r2SCAN+D3(BJ) run on tetragonal RbHS (rubidium hydrosulfide) [I4/m, no. 87] (remark: without LO-TO splitting) finished: top zone-centre optical mode = 2489 cm⁻¹
GFN1-xTB (tight binding) run on WC-type ZrS [P-6m2] (remark: without LO-TO splitting) finished: top zone-centre optical mode = 213 cm⁻¹
r2SCAN run on tetragonal Ru3Ga [I4/mmm, no. 139], on the lattice of Mn3Ga (remark: without LO-TO splitting) finished: top zone-centre optical mode = 262 cm⁻¹
r2SCAN run on monoclinic Sr5W3O14 [Cc, no. 9] (remark: without LO-TO splitting) finished: top zone-centre optical mode = 954 cm⁻¹